DFT results

Q: What does HSE06+SOC give for BaPt (space group P63/mmc)?
A: The conductivity-to-relaxation-time ratio (undoped, a direction, 300 K) is 91 ×10¹⁸ per Ω m s, the conductivity-to-relaxation-time ratio (undoped, a direction, 600 K) is 91 ×10¹⁸ per Ω m s, the conductivity-to-relaxation-time ratio (undoped, a direction, 900 K) is 93 ×10¹⁸ per Ω m s, the c-axis electrical conductivity per relaxation time σ/τ of the undoped material at room temperature is 93 ×10¹⁸ per Ω m s, the c-axis electrical conductivity per relaxation time σ/τ of the undoped material at 600 K is 120 ×10¹⁸ per Ω m s and the c-axis electrical conductivity per relaxation time σ/τ of the undoped material at 900 K is 150 ×10¹⁸ per Ω m s.

Q: What does r2SCAN+SOC give for the barium indium phosphide Ba3In2P4 (space group C2/c, No. 15)?
A: The intrinsic σ/τ along the most conductive axis at 900 K is 0.0010 ×10¹⁸ per Ω m s, the undoped electrical conductivity normalised by relaxation time τ (second principal axis, 900 K) is 0.00064 ×10¹⁸ per Ω m s and the σ/τ (no doping, third principal direction, T = 900 K) is 0.00060 ×10¹⁸ per Ω m s.

Q: What does HSE06+SOC give for tantalum dioxide (space group I41/a, No. 88)?
A: The relaxation-time-normalized electrical conductivity of the undoped crystal at 600 K is 0.00045 ×10¹⁸ per Ω m s and the relaxation-time-normalized electrical conductivity of the undoped crystal at 900 K is 0.025 ×10¹⁸ per Ω m s.

Q: What does HSE06+SOC give for O4Sc4Se3 (space group Amm2, No. 38)?
A: The relaxation-time-normalized electrical conductivity of the undoped crystal at 900 K is 0.0063 ×10¹⁸ per Ω m s.

Task: estimate the r2SCAN+SOC result for α-PbO2 (space group Pbcn) (remark: The undoped crystal's own electrons and holes change the coefficient by 10 μV/K or more up to 10²¹ per cm³ at 300 K, up to 10²¹ at 600 K and up to 10²¹ at 900 K, and the second set's often at heavier doping and lower temperature too. Those values, of which some even have their sign reversed, hang on the overlap, and on giving electrons and holes the same relaxation time. r2SCAN can close a real gap).
Answer: c-axis electrical conductivity per relaxation time σ/τ of the undoped material at room temperature 3.0 ×10¹⁸ per Ω m s, c-axis electrical conductivity per relaxation time σ/τ of the undoped material at 600 K 8.0 ×10¹⁸ per Ω m s and c-axis electrical conductivity per relaxation time σ/τ of the undoped material at 900 K 14 ×10¹⁸ per Ω m s